Q: What does r2SCAN+rVV10 give for PuAgRbSe2S (P2_1/m, monoclinic)?
A: The ΔE_f is -1.33 eV/atom.

Q: What does r2SCAN+rVV10 give for amorphous Sn31Zn30Si24Ga15 oxide (remark: a learned potential made the glass)?
A: The high-frequency relative permittivity (ε_∞) is 3.48 and the static dielectric constant κ is 11.0.

Q: What does DFT-r2SCAN give for Sc2HfTaCN3 (P4mm)?
A: The shear modulus G is 196 GPa and the Young modulus is 469 GPa.

Experiment gives Mg3V2O8 (orthorhombic, Cmce) a density of 3.473 g/cm³ (calculated from unit cell, X-ray).
Task: estimate the DFT-r2SCAN result for magnesium orthovanadate (Mg3V2O8) (R-3m, rhombohedral).
Answer: crystal density 3.53 g/cm3, E_compound − E_competing phases 19 meV per atom and E_coh per atom 5.68 eV/atom

Q: What does r2SCAN + spin-orbit coupling give for n-type conduction in Ba2Sc2B4O11 (C2/c, monoclinic)?
A: The Seebeck coefficient α for a doping density of 1e+18/cm³ at 300 K is -639 μV K⁻¹, the Seebeck coefficient α for a doping density of 1e+19/cm³ at 300 K is -441 μV K⁻¹, the Seebeck coefficient α for a doping density of 1e+20/cm³ at 300 K is -245 μV K⁻¹ and the Seebeck coefficient α for a doping density of 1e+21/cm³ at 300 K is -52 μV K⁻¹.

Q: What does DFT-r2SCAN give for Al2AuAgO4 (P-6m2, hexagonal) (at 600 K)?
A: The lattice thermal conductivity κ_L in the a direction is 18 W/mK, the lattice thermal conductivity along [010] is 18 W/mK and the lattice thermal conductivity along [001] is 9.9 W/mK.

Q: What does r2SCAN with HSE06 band edges give for Al_Te in AlScTeO6 (P-31c, trigonal) (remark: further charges may be stable)?
A: The luminescence band width at 300 K for capture of an electron by the defect with charge -2 is 0.75 eV.

Q: What does DFT-r2SCAN give for InPd2 (Pnma, orthorhombic)?
A: The electron-phonon resistivity at 300 K is 11.0 micro-ohm cm.

Q: What does r2SCAN+rVV10 give for Na6ICl5 (C2/m, monoclinic)?
A: The electron effective mass at 7° from the normal to the ab plane is 0.38 m₀ and the m_e* perpendicular to that axis is 0.39 m₀.

Task: estimate the DFT-r2SCAN result for zinc germanate (Zn2GeO4) (R-3, rhombohedral) (at 300 K).
Answer: lattice contribution to the thermal conductivity along a within one grain of size 100 nm 2.5 W/mK, grain-interior phonon thermal conductivity parallel to b at 100 nm grain size 2.5 W/mK and κ_L ∥ c (within one 100 nm grain) 4.8 W/mK

Task: estimate the DFT-HSE06 result for the (101) surface of tetragonal lanthanum vanadate (I4_1/amd, tetragonal) (La termination above 2 O, from the bulk band edges).
Answer: surface ionisation energy 6.23 eV

Task: estimate the DFT-PBEsol result for the (001) surface of ZrPdSn (Pnma) (11.8 Å film).
Answer: specific surface energy 1.71 J/m2

Task: estimate the DFT-HSE06 result for VTaO4 (P2/c).
Answer: magnetization M 0.33 Bohr magnetons per atom

Task: estimate the r2SCAN+rVV10 result for ordered Mg0.5Zn0.5Te (Pmn2_1, orthorhombic).
Answer: energy above the hull (EAH) 21 meV per atom, E_coh per atom 2.89 eV/atom, crystal density 4.67 g/cm3 and formation energy per atom including spin-orbit coupling -0.751 eV/atom

Q: What does optB88-vdW give for SnMg2GeP4 (I-4, tetragonal)?
A: The directional harmonic mean hole mass ⟨1/m_h*⟩⁻¹ is 0.300 m₀.

Task: estimate the DFT-r2SCAN result for CuSrF6 (R-3m, rhombohedral).
Answer: ρλ along the worst axis 49.4 ×10⁻¹⁶ Ω m² and spin polarization of the current 100 %

Q: What does DFT-r2SCAN give for Ga2Mg3Ca2 (C2/m, monoclinic)?
A: The intraband plasma frequency is 4.16 eV, the RMS Fermi velocity is 5.71 ×10⁵ m/s, the λ × ρ_0 is 17.5 ×10⁻¹⁶ Ω m², the lowest plasma frequency ω_p is 3.54 eV, the ω_p,max is 4.82 eV and the figure of merit ρλ along the optimal transport axis is 13.5 ×10⁻¹⁶ Ω m².

Task: estimate the r2SCAN+rVV10 result for the (10-10) surface of Sc3PbN2 (P6_3/mmc, hexagonal).
Answer: work function Φ 3.11 eV

Task: estimate the DFT-r2SCAN result for La3NS3 (Pnma, orthorhombic).
Answer: √⟨u_a²⟩ of La at 298 K 0.093 Å, square root of the b-axis mean-square displacement of La at 298 K 0.082 Å, square root of the c-axis mean-square displacement (MSD) of La at 298 K 0.086 Å, √⟨u_a²⟩ of N at 298 K 0.095 Å, square root of the b-axis mean-square displacement of N at 298 K 0.090 Å and square root of the c-axis mean-square displacement (MSD) of N at 298 K 0.088 Å

Q: What does DFT-r2SCAN give for In2ZrY (Cmmm, orthorhombic)?
A: The minimum Y–In interatomic distance is 3.22 Å and the minimum Zr–In interatomic distance is 3.22 Å.

Q: What does DFT-PBEsol give for the (110) surface of CuAuNi2 (P4mm, tetragonal) (5.7 Å film)?
A: The specific surface energy is 1.89 J/m2.

Q: What does a learned potential, harmonic, on a structure that the potential relaxed and DFT didn't give for MoCu2O5 (C2/m, monoclinic)?
A: The wavenumber of the lowest-lying q = 0 optical phonon computed with an ML potential (negative for an unstable mode) is 66 cm-1, the ML-potential frequency of the top Gamma-point phonon excluding the LO shift is 960 cm-1, the lowest phonon frequency at cell-doubling wavevectors from a machine-learning potential (negative if imaginary) is 20 cm-1, the largest imaginary phonon frequency from a machine-learning potential (given as negative, 0 if none) is 0 cm-1, the MLIP maximum phonon frequency is 996 cm-1 and the mean phonon frequency ⟨ω⟩ (MLIP) is 362 cm-1.

Q: What does r2SCAN shifted to the HSE06 gap give for CsMgAsO4·6H2O (F-43m, cubic)?
A: The long-wavelength refractive index is 1.51, the electronic part of the relative permittivity (ε_el) is 2.29, the index of refraction n for 589 nm light is 1.53, the Abbe coefficient is 67, the direct absorption onset at α = 1 μm⁻¹ is 6.97 eV and the computed absorption onset relative to the band gap is 0.80 eV.

Q: What does DFT-HSE06 give for n = 2 Ruddlesden–Popper Ti2Sr3O7 (-3% biaxial strain in the (110) plane)?
A: The computed direct band gap is 3.635 eV.